compound; space group; system; method; remark; result
LaNiCu; Pmma; -; r2SCAN; -; "La 5d orbital occupancy per atom 2.3; La 5d-band center vs. EF (occupied states) -2.41 eV; La 4f orbital occupancy per atom 0.2; La 4f-band center vs. EF (occupied states) -1.90 eV; Ni 3d orbital occupancy per atom 8.9; Ni 3d-band center vs. EF (occupied states) -1.79 eV"
Al₃ZnHf₃Si₂; P6̄2m; -; r2SCAN; -; electronic density of states near the Fermi level (within about 0.2 eV) 0.496 states/eV per atom
ScY₃O₆; Cmc2₁; -; r2SCAN; signs depend on the cell's orientation; "second-order nonlinear coefficient d33 -4.28 pm/V; second-order nonlinear coefficient d31 3.50 pm/V; second-order nonlinear coefficient d32 1.79 pm/V"
ThSiS; I4/mmm; -; r²SCAN+SOC; The undoped crystal's own electrons and holes change the coefficient by 10 μV/K or more up to 10²¹ per cm³ at 300 K, up to 10²¹ at 600 K and up to 10²¹ at 900 K, and the second set's often at heavier doping and lower temperature too. Those values hang on the overlap, and on giving electrons and holes the same relaxation time. r2SCAN can close a real gap. HSE06 gives these bands no gap; "intrinsic a-axis thermopower at 300 K 53 μV/K; intrinsic a-axis thermopower at 600 K 63 μV/K; intrinsic a-axis thermopower at 900 K 49 μV/K; intrinsic c-axis thermopower at 900 K -23 μV/K"
HfCu₂S₃; C2/m; -; r2SCAN; -; compression modulus 55 GPa
MgTiRuIr; F-43m; -2% biaxial strain in the (111) plane; HSE06; -; lowest zone-centre optic mode frequency (negative when imaginary) 179.6 cm-1
C₃H₄KN₃O₄; C2/m; -; r²SCAN+rVV10; -; "stiffness coefficient c11 44.4 GPa; stiffness coefficient c12 21.7 GPa; stiffness coefficient c13 27.7 GPa; stiffness coefficient c22 91.6 GPa; stiffness coefficient c23 19.9 GPa; stiffness coefficient c33 32.1 GPa"
K2Ca(TeO3)2; R-3m; -; r2SCAN; -; electron effective mass 2.00 m0